formula & space group & theory & nearest neighbours (Au–Au) [Å] & nearest neighbours (Pt–Au) [Å] & nearest neighbours (Ag–Ag) [Å] \\
\hline
PtAg$_6$Au$_{12}$ & R-3 & r2SCAN & 2.86 & 2.86 & 2.88 \\